| Crystal | Space group | Method | Result |
|---|---|---|---|
| TeBr2Cl2 | I-42m | r2SCAN+rVV10 | conventional cell volume 1262 Å³; number of atoms in the cell 40 |
| BaSrGdNbO6 | P21 | r2SCAN+rVV10 | conventional cell volume 294.6 Å³; number of formula units Z 2; volume per atom 14.73 Å³ |
| Co<sub>2</sub>Ti<sub>2</sub>GeTe | No. 26 | DFT-r2SCAN | conventional cell volume (Z = 2) 176.2 Å³ |
| CdMgK<sub>2</sub>P<sub>2</sub> | No. 115 | vdW-DF-C09 | conventional cell volume 146.9 Å³; number of formula units Z 1; volume per atom 24.48 Å³ |
| pyrochlore bismuth pyrotitanate | - | DFT-r2SCAN | conventional cell volume 1100 Å³; number of atoms in the cell 88 |
| ZnCa<sub>2</sub> | No. 140 | DFT-r2SCAN | conventional cell volume (Z = 4) 372.0 Å³; volume per atom 31.00 Å³ |
| CuAlNi<sub>6</sub> | No. 12 | SevenNet-l3i5 (machine-learned potential) | conventional cell volume (Z = 2) 178.7 Å³; volume per atom 11.17 Å³ |
| lithium indium ditelluride | No. 166 | r2SCAN+SOC | conventional cell volume (hexagonal axes, 12 atoms) 330.1 Å³ |
| Ta4Al2CN | P-3m1 | DFT-r2SCAN | conventional cell volume 112.1 Å³; number of formula units Z 1 |
| Mg3Zn2CdSe3Te3 | Cm | PBEsol+D3 | conventional cell volume (Z = 2) 668.9 Å³; volume per atom 27.87 Å³ |
| NiPt<sub>2</sub>Fe | No. 123 | DFT-r2SCAN | conventional cell volume 54.09 Å³; number of atoms in the cell 4 |
| Si<sub>3</sub>As<sub>4</sub> | No. 215 | RPBE | conventional cell volume (Z = 1) 159.3 Å³ |
| Ga<sub>4</sub>NP<sub>3</sub> | No. 25 | DFT-HSE06 | conventional cell volume 142.4 Å³; number of formula units Z 1; volume per atom 17.80 Å³ |
| Pd<sub>2</sub>LaMg | No. 166 | SCAN | conventional cell volume (hexagonal axes, Z = 3) 259.5 Å³ |
| wurtzite-derived MoZn<sub>3</sub>N<sub>4</sub> | - | DFT-r2SCAN | conventional cell volume (16 atoms) 193.6 Å³ |
| ZrHfCl<sub>8</sub> | No. 2 | PBE+D3(BJ) | conventional cell volume 548.3 Å³; number of atoms in the cell 20 |